* Al3CsP6O20 (Aea2): r²SCAN nearest-neighbour bond length d(P–O) 1.48 Å, nearest-neighbour bond length d(Al–O) 1.72 Å, nearest-neighbour bond length d(Cs–O) 3.05 Å
* Au2BaP4 (Fddd): r²SCAN lowest optical-branch frequency at the BZ center (negative for an imaginary mode) 21.30 cm^-1
* BiNaRb2F6 (Fm-3m), electrons: r2SCAN + spin-orbit coupling Seebeck coefficient (1e+18 cm⁻³ doping, 600 K) -755 μV/K, Seebeck coefficient (1e+19 cm⁻³ doping, 600 K) -557 μV/K, Seebeck coefficient (1e+20 cm⁻³ doping, 600 K) -359 μV/K, Seebeck coefficient (1e+21 cm⁻³ doping, 600 K) -165 μV/K
* ScBiGe2Te6 (R3), temperature: 600, bands: hse06, carriers: electrons, doping: 19: AMSET without the carriers' screening of phonons (r2SCAN's bands fitted to HSE06's, with spin-orbit coupling) Seebeck coefficient calculated with AMSET at 600 K and an electron concentration of 10¹⁹ cm⁻³ -428 μV/K, n-type PF_max at 600 K calculated with AMSET 9.9 μW/(cm K²), maximum n-type power factor along the best axis at 600 K (AMSET) 13.9 μW/(cm K²), best-to-worst-axis S²σ ratio at 600 K from AMSET, at the electron concentration that maximizes the best-axis S²σ 7.0, zT_max (n-type, 600 K, assumed κ_lat) 0.48
* a-Sb0.53Se0.33Ge0.14: r2SCAN+rVV10 (remark: a learned potential made the glass; this method failed its lab check; its conductivities tend to be low) harmonic (Allen-Feldman) thermal conductivity at 600 K 0.159 W m-1 K-1
* RhFeSi2 (P4/mmm): mBEEF magnetic moment per atom 0.28 μ_B/atom
* silver bismuth tungstate (I-4): r²SCAN hole effective mass in the ab plane 9.4 m_0, hole effective mass along the c axis 27 m_0
* Pt3Rh (Pm-3m): r²SCAN volume 14.9 Å3/atom